{"formula": "NiPt₇Si₄", "sg": "P4̄3m", "xc": "a learned potential, harmonic, on a structure that the potential relaxed and DFT didn't", "ω_upper/ω_lower of the lowest phonon gap (MLIP, 1 if none)": 1.61, "zero-point vibrational energy (ZPVE) from a machine-learning interatomic potential [meV per atom]": 37.9, "vibrational entropy at 298 K by a learned potential [J/(mol K)]": 368}
{"formula": "ScIn₂AlN₄", "sg": "P2/m", "xc": "PET-OMAD-S (machine-learned potential)", "wavenumber of the lowest-lying optical phonon at the Brillouin zone centre (negative if imaginary) [1/cm]": 122.1, "mean coefficient of linear thermal expansion at T = 300 K [ppm/°C]": 9.057, "heat-capacity-weighted average of the mode Grüneisen parameters at 300 K": 1.843, "Cp at 300 K [J/(mol K)]": 162.96, "standard entropy at 298.15 K [J/(mol K)]": 159.28}
{"formula": "Co₄Cu", "sg": "R3̄m", "case": "(0001) surface plane, 10.1 Å film", "xc": "PBEsol+DMFT", "Sommerfeld coefficient [mJ/(mol K²)]": 77.95}
{"formula": "SrCu₄Sn₂", "sg": "I4/mcm", "xc": "r2SCAN", "convex hull distance ΔE_hull [meV per atom]": 34, "crystal binding energy relative to isolated atoms [eV/atom]": 3.65, "N(EF) [per eV per atom]": 0.29, "Sommerfeld constant without mass enhancement [mJ/(mol K²)]": 4.83, "calculated density [g/cm^3]": 7.43, "spin-orbit-corrected formation energy per atom [eV/atom]": -0.232}
{"formula": "Ba₂InReO₆", "sg": "Fm3̄m", "xc": "r2SCAN", "convex hull distance ΔE_hull [meV per atom]": 8, "crystal binding energy relative to isolated atoms [eV/atom]": 5.49, "N(EF) [per eV per atom]": 0.45, "Sommerfeld constant without mass enhancement [mJ/(mol K²)]": 10.5, "calculated density [g/cm^3]": 7.96, "spin-orbit-corrected formation energy per atom [eV/atom]": -2.383}
{"formula": "TiNiSb", "sg": "P4/nmm", "xc": "PBEsol+DMFT", "Sommerfeld coefficient [mJ/(mol K²)]": 5.262}
{"formula": "CoNi2", "sg": "I4/mmm", "case": "-0.5% biaxial strain in the (001) plane", "xc": "PBEsol+DMFT", "Sommerfeld coefficient [mJ/(mol K²)]": 71.85}
{"formula": "W₃Al", "sg": "Pm3̄n", "xc": "r2SCAN", "wavenumber of the lowest-lying optical phonon at the Brillouin zone centre (negative if imaginary) [1/cm]": 128.6, "mean coefficient of linear thermal expansion at T = 300 K [ppm/°C]": 5.321, "heat-capacity-weighted average of the mode Grüneisen parameters at 300 K": 1.731, "Cp at 300 K [J/(mol K)]": 93.00, "standard entropy at 298.15 K [J/(mol K)]": 118.72}
{"formula": "ScPd5Zn4", "sg": "P4/mmm", "case": "(110) surface, 9.0 Å film", "xc": "PBEsol+DMFT", "Sommerfeld coefficient [mJ/(mol K²)]": 6.36}
{"formula": "GdPdHg", "sg": "P6̄2m", "xc": "r2SCAN", "convex hull distance ΔE_hull [meV per atom]": 0.0, "crystal binding energy relative to isolated atoms [eV/atom]": 3.59, "N(EF) [per eV per atom]": 0.63, "Sommerfeld constant without mass enhancement [mJ/(mol K²)]": 4.44, "calculated density [g/cm^3]": 11.77, "spin-orbit-corrected formation energy per atom [eV/atom]": -0.770}
{"formula": "Ag₅AuSn₂", "sg": "Pbam", "xc": "r2SCAN", "convex hull distance ΔE_hull [meV per atom]": 56, "crystal binding energy relative to isolated atoms [eV/atom]": 3.02, "N(EF) [per eV per atom]": 0.33, "Sommerfeld constant without mass enhancement [mJ/(mol K²)]": 6.16, "calculated density [g/cm^3]": 10.71, "spin-orbit-corrected formation energy per atom [eV/atom]": 0.022}
{"formula": "MgCuIn", "sg": "P6̄2m", "xc": "r2SCAN", "convex hull distance ΔE_hull [meV per atom]": 30, "crystal binding energy relative to isolated atoms [eV/atom]": 2.77, "N(EF) [per eV per atom]": 0.28, "Sommerfeld constant without mass enhancement [mJ/(mol K²)]": 2.01, "calculated density [g/cm^3]": 6.20}
{"formula": "ScAg2Zn", "sg": "I-4m2", "xc": "r2SCAN", "convex hull distance ΔE_hull [meV per atom]": 81, "crystal binding energy relative to isolated atoms [eV/atom]": 3.01, "N(EF) [per eV per atom]": 0.48, "Sommerfeld constant without mass enhancement [mJ/(mol K²)]": 4.48, "calculated density [g/cm^3]": 7.75}
{"formula": "Pt8Zn2Sb", "sg": "C2/m", "xc": "r2SCAN", "convex hull distance ΔE_hull [meV per atom]": 97, "crystal binding energy relative to isolated atoms [eV/atom]": 4.90, "N(EF) [per eV per atom]": 0.65, "Sommerfeld constant without mass enhancement [mJ/(mol K²)]": 16.9, "calculated density [g/cm^3]": 17.63, "spin-orbit-corrected formation energy per atom [eV/atom]": -0.239}
{"formula": "Zr4FeZn3", "sg": "P4/mmm", "xc": "r2SCAN", "convex hull distance ΔE_hull [meV per atom]": 25, "crystal binding energy relative to isolated atoms [eV/atom]": 4.23, "N(EF) [per eV per atom]": 0.49, "Sommerfeld constant without mass enhancement [mJ/(mol K²)]": 9.20, "calculated density [g/cm^3]": 7.14}
{"formula": "K3Ag2Cl7", "sg": "I4/mmm", "xc": "r²SCAN+rVV10", "convex hull distance ΔE_hull [meV per atom]": 9, "crystal binding energy relative to isolated atoms [eV/atom]": 3.00, "N(EF) [per eV per atom]": 0.17, "Sommerfeld constant without mass enhancement [mJ/(mol K²)]": 4.8, "calculated density [g/cm^3]": 3.03}